Computed values

Q: What does r2SCAN give for Ge4 Pd5 Pt4 (I4/m)?
A: The plasma frequency is 3.86 eV, the rms Fermi velocity is 5.92 ×10⁵ m/s, the resistivity times mean free path is 21.2 ×10⁻¹⁶ Ω m², the lowest plasma frequency is 3.21 eV, the highest plasma frequency is 4.91 eV and the resistivity times mean free path along best axis is 14.0 ×10⁻¹⁶ Ω m².